DFT results

| Formula | Symmetry | Method | Electron effective mass m* [m0] |
|---|---|---|---|
| monoclinic Ba2MgB2S6 | C2/m, monoclinic | r2SCAN | 0.80 |